Simulation summary

r²SCAN gives Ga2MgN4Si (Pmn2_1, orthorhombic) a unit cell volume (Z = 2) of 175.8 Å³.